Calculated properties

RuCo4In2Ga in I4mm was studied in DFT-PBEsol, where its conventional cell volume (Z = 4) equals 423.2 Å³.

In$_{2}$O$_{6}$BrCl in R3m was studied in DFT-HSE06, where its conventional cell volume (hexagonal axes) equals 586.2 Å³ and its number of atoms in the cell equals 30.

Mn$_{4}$Sr$_{3}$BaO$_{12}$ in P$\bar{6}$m2 was studied in PBE+U, where its conventional cell volume (20 atoms) equals 248.8 Å³.

Pb$_{2}$MnPtO$_{6}$ in R$\bar{3}$ was studied in DFT-PBEsol, where its conventional cell volume (hexagonal axes) equals 356.9 Å³, its number of atoms in the cell equals 30 and its volume per atom equals 11.90 Å³.

AuPd$_{2}$V in P4/mmm was studied in mBEEF, where its conventional cell volume (4 atoms) equals 59.19 Å³.

SnMgAu$_{2}$Y$_{2}$ in P3m1 was studied in DFT-PBE, where its conventional cell volume (6 atoms) equals 143.7 Å³ and its volume per atom equals 23.95 Å³.

Within MACE-MPA-0 (machine-learned potential), TaScO$_{4}$ in Pnc2 is found to have a conventional cell volume (Z = 2) of 143.5 Å³.

Within DFT-r2SCAN, wurtzite BeSe is found to have a conventional cell volume of 68.88 Å³ and a number of formula units Z of 2.

Al in Cmcm was studied in MS1, where its conventional cell volume (4 atoms) equals 69.80 Å³.

MnI2 in P-3m1 was studied in r2SCAN+U+rVV10, where its conventional cell volume (3 atoms) equals 101.7 Å³ and its volume per atom equals 33.91 Å³.

AgGeTe$_{2}$ in C2/m was studied in r2SCAN+rVV10, where its conventional cell volume equals 468.0 Å³ and its number of atoms in the cell equals 16.

Within SevenNet-0 (machine-learned potential), Nb$_{2}$CN in P4/mmm is found to have a conventional cell volume (4 atoms) of 44.74 Å³.

Within rev-vdW-DF2, Pt$_{2}$B in P6$_{3}$/mmc is found to have a conventional cell volume of 77.10 Å³ and a number of atoms in the cell of 6.

GaGeO$_{3}$ in Cc was studied in DFT-r2SCAN, where its conventional cell volume (Z = 8) equals 497.2 Å³.

Within DFT-HSE06, InRhNbLi in F$\bar{4}$3m is found to have a conventional cell volume (Z = 4) of 248.2 Å³.

Within DFT-PBEsol, GeSi$_{13}$ in R3m is found to have a conventional cell volume (hexagonal axes) of 848.3 Å³ and a number of atoms in the cell of 42.

AuCu2GaS4 in Fmm2 was studied in DFT-r2SCAN, where its conventional cell volume (Z = 4) equals 611.0 Å³.

Within r2SCAN+rVV10, La$_{6}$CaSe$_{8}$ in Fm$\bar{3}$m is found to have a conventional cell volume of 1774 Å³, a number of atoms in the cell of 60 and a volume per atom of 29.56 Å³.

Within r2SCAN+rVV10, UNpSe5 in P42mc is found to have a conventional cell volume of 322.8 Å³ and a number of atoms in the cell of 14.

Within DFT-r2SCAN, ZnCa$_{4}$O$_{5}$ in I4/m is found to have a conventional cell volume (Z = 2) of 258.8 Å³.

Ti3Ni2Zn in P4/mmm was studied in PET-OMat-S (machine-learned potential), where its conventional cell volume equals 85.41 Å³, its number of atoms in the cell equals 6 and its volume per atom equals 14.24 Å³.

klockmannite CuSe in P63/mmc was studied in DFT-r2SCAN, where its conventional cell volume (12 atoms) equals 238.6 Å³.

Within DFT-r2SCAN, SmCr4Al8 in I4/mmm is found to have a conventional cell volume (26 atoms) of 426.7 Å³ and a volume per atom of 16.41 Å³.

Within DFT-PBEsol, cubic perovskite NiKF$_{3}$ is found to have a conventional cell volume of 63.00 Å³ and a number of atoms in the cell of 5.